Computed values

At the r2SCAN level, Ti2TaPb in P4/mmm shows a DOS at the Fermi level of 0.61 per eV per atom.

According to r2SCAN, LaZrNi$_{2}$As$_{2}$ in P$\bar{3}$m1, trigonal has a DOS at the Fermi level of 0.66 per eV per atom.

According to r2SCAN, NiIrPt$_{2}$ in Cmmm, orthorhombic has a DOS at the Fermi level of 0.75 per eV per atom.

According to r2SCAN, Sr$_{4}$PtAg in P4/mmm, tetragonal has a DOS at the Fermi level of 0.58 per eV per atom.

At the r2SCAN level, YPdZn$_{2}$ in Cmcm, orthorhombic shows a DOS at the Fermi level of 0.54 per eV per atom.

According to r2SCAN, Sc$_{2}$MgNi$_{2}$ in P4/mbm, tetragonal has a DOS at the Fermi level of 0.85 per eV per atom.

At the r2SCAN level, Y$_{6}$NiZn$_{5}$ in Cmmm, orthorhombic shows a DOS at the Fermi level of 0.72 per eV per atom.

According to r2SCAN, YPt7 in Fm-3m has a DOS at the Fermi level of 1.08 per eV per atom.

At the r2SCAN level, CaCm(PO$_{4}$)$_{2}$ in P$\bar{1}$, triclinic shows a DOS at the Fermi level of 0.41 per eV per atom.

According to r2SCAN+rVV10, RbAmPo$_{2}$ in R$\bar{3}$m, rhombohedral has a DOS at the Fermi level of 0.84 per eV per atom.

According to r2SCAN, Y$_{4}$Ir$_{2}$Ga in R$\bar{3}$m, rhombohedral has a DOS at the Fermi level of 0.52 per eV per atom.

According to r2SCAN, SrScSi4 in Pbam has a DOS at the Fermi level of 0.41 per eV per atom.

At the r2SCAN level, CrCo$_{3}$Ni$_{2}$ in C2/m, monoclinic shows a DOS at the Fermi level of 0.72 per eV per atom.

At the r2SCAN level, YRhGe in Cmcm, orthorhombic shows a DOS at the Fermi level of 0.36 per eV per atom.

At the r2SCAN level, Y$_{3}$Cu$_{2}$Au$_{4}$ in C2/m, monoclinic shows a DOS at the Fermi level of 0.55 per eV per atom.

According to r2SCAN+rVV10, Rb$_{3}$ThPu$_{2}$Se$_{6}$ in C2/m, monoclinic has a DOS at the Fermi level of 0.74 per eV per atom.